When orthorhombic CaSc2O4(001) on tetragonal MnF2(100) is calculated with r2SCAN+rVV10 with HSE06 band edges, the valence band offset (CaSc2O4 relative to MnF2) is -0.162 eV and the conduction band offset (CaSc2O4 relative to MnF2) is 0.217 eV.
We ran r2SCAN+rVV10 with HSE06 band edges on P212121 BaSiO3(001) on P41212 TeO2(100) and found that its valence band offset (BaSiO3 relative to TeO2) is -0.478 eV and its conduction band offset (BaSiO3 relative to TeO2) is 1.86 eV.
We ran r2SCAN+rVV10 with HSE06 band edges on Fm-3m NaCl(100) on I4mm BaSrTi2O6(110) [perovskite (100)] and found that its valence band offset (NaCl relative to BaSrTi2O6) is -0.171 eV and its conduction band offset (NaCl relative to BaSrTi2O6) is 3.21 eV.
When monoclinic MgGeO3(110) on monoclinic In2Ge2O7(010) is calculated with r2SCAN+rVV10 with HSE06 band edges, the valence band offset (MgGeO3 relative to In2Ge2O7) is -0.249 eV and the conduction band offset (MgGeO3 relative to In2Ge2O7) is 0.459 eV.
When monoclinic Sc2Si2O7(110) on tetragonal AgAlS2(101) is calculated with r2SCAN+rVV10 with HSE06 band edges, the valence band offset (Sc2Si2O7 relative to AgAlS2) is -2.82 eV and the conduction band offset (Sc2Si2O7 relative to AgAlS2) is 0.377 eV.
We ran r2SCAN+rVV10 with HSE06 band edges on cubic NaCl(100) on rhombohedral Sr3P2O8(0001) and found that its valence band offset (NaCl relative to Sr3P2O8) is -0.839 eV and its conduction band offset (NaCl relative to Sr3P2O8) is -1.69 eV.
We ran r2SCAN+rVV10 with HSE06 band edges on cubic CoAl2O4(100) on cubic SrTiO3(100) and found that its valence band offset (CoAl2O4 relative to SrTiO3) is 0.390 eV and its conduction band offset (CoAl2O4 relative to SrTiO3) is 2.14 eV.
We ran r2SCAN+rVV10 with HSE06 band edges on R-3c Ga2O3(0001) on F-43m InP(111)A, fit 2 and found that its valence band offset (Ga2O3 relative to InP) is -4.00 eV and its conduction band offset (Ga2O3 relative to InP) is -0.744 eV.
We ran r2SCAN+rVV10 with HSE06 band edges on I41/amd Mg2NF(001) on I41/amd BaCu2O2(001) and found that its valence band offset (Mg2NF relative to BaCu2O2) is -0.01 eV and its conduction band offset (Mg2NF relative to BaCu2O2) is 1.08 eV.
We ran r2SCAN+rVV10 with HSE06 band edges on cubic SrO(100) on trigonal MgBe2N2(0001) and found that its valence band offset (SrO relative to MgBe2N2) is -1.75 eV and its conduction band offset (SrO relative to MgBe2N2) is -2.41 eV.
When cubic CdSe(100) on tetragonal Sr3Ti2O7(001) is calculated with r2SCAN+rVV10 with HSE06 band edges, the valence band offset (CdSe relative to Sr3Ti2O7) is 0.95 eV and the conduction band offset (CdSe relative to Sr3Ti2O7) is -1.12 eV.
When monoclinic BiO2(111) on cubic BeS(110) is calculated with r2SCAN+rVV10 with HSE06 band edges, the valence band offset (BiO2 relative to BeS) is -1.29 eV and the conduction band offset (BiO2 relative to BeS) is -3.06 eV.
We ran r2SCAN+rVV10 with HSE06 band edges on tetragonal AlGaAs2(100) [zincblende (110)] on cubic AlP(110) (remark: not checked against measurements) and found that its valence band offset (AlGaAs2 relative to AlP) is 0.96 eV and its conduction band offset (AlGaAs2 relative to AlP) is 0.44 eV.
We ran r2SCAN+rVV10 with HSE06 band edges on orthorhombic YF3(101) on β-YSF(0001) and found that its valence band offset (YF3 relative to YSF) is -3.80 eV and its conduction band offset (YF3 relative to YSF) is 2.98 eV.
When cubic Ho2O3(110) on rock-salt MgO(100) is calculated with r2SCAN+rVV10 with HSE06 band edges (remark: 4f levels left out), the valence band offset (Ho2O3 relative to MgO) is 0.0375 eV and the conduction band offset (Ho2O3 relative to MgO) is -1.12 eV.
When L-Mg2NF(001) on trigonal Nd2O2Se(0001) is calculated with r2SCAN+rVV10 with HSE06 band edges (remark: 4f levels left out), the valence band offset (Mg2NF relative to Nd2O2Se) is 0.03 eV and the conduction band offset (Mg2NF relative to Nd2O2Se) is 0.72 eV.
We ran r2SCAN+rVV10 with HSE06 band edges on tetragonal ZrO2(001) on cubic MgAl2O4(100) and found that its valence band offset (ZrO2 relative to MgAl2O4) is 0.916 eV and its conduction band offset (ZrO2 relative to MgAl2O4) is -0.661 eV.
We ran r2SCAN+rVV10 with dielectric-dependent hybrid r2SCAN band edges on F-43m AlSb(110) on I-42d CuGaTe2(110), fit 3 (remark: this method missed its lab check) and found that its valence band offset (AlSb relative to CuGaTe2) is -0.07 eV and its conduction band offset (AlSb relative to CuGaTe2) is 0.48 eV.
We ran r2SCAN+rVV10 with HSE06 band edges on orthorhombic ScAlO3(100) on cubic BaSnO3(110) and found that its valence band offset (ScAlO3 relative to BaSnO3) is 0.28 eV and its conduction band offset (ScAlO3 relative to BaSnO3) is 4.23 eV.
When tetragonal SrTiN2(001) on cubic InP(100) is calculated with r2SCAN+rVV10 with HSE06 band edges, the valence band offset (SrTiN2 relative to InP) is 0.93 eV and the conduction band offset (SrTiN2 relative to InP) is 1.47 eV.
We ran r2SCAN+rVV10 with HSE06 band edges on Pm-3m BaZrO3(100) on Fd-3m Co3O4(100) and found that its valence band offset (BaZrO3 relative to Co3O4) is 0.786 eV and its conduction band offset (BaZrO3 relative to Co3O4) is 2.26 eV.
We ran r2SCAN+rVV10 with HSE06 band edges on trigonal CaMg2Sb2(0001) on α-Mg3Sb2(10-11), coincidence cell 2 and found that its valence band offset (CaMg2Sb2 relative to Mg3Sb2) is -0.290 eV and its conduction band offset (CaMg2Sb2 relative to Mg3Sb2) is 0.367 eV.
When orthorhombic MgTe2O5(010) on trigonal Pd3P2S8(0001) is calculated with r2SCAN+rVV10 with HSE06 band edges, the valence band offset (MgTe2O5 relative to Pd3P2S8) is 1.54 eV and the conduction band offset (MgTe2O5 relative to Pd3P2S8) is 2.28 eV.
When rhombohedral RbErS2(10-11) on hexagonal MoTe2(0001), coincidence cell 2 is calculated with r2SCAN+rVV10 with HSE06 band edges (remark: 4f levels left out), the valence band offset (RbErS2 relative to MoTe2) is -0.444 eV and the conduction band offset (RbErS2 relative to MoTe2) is 1.51 eV.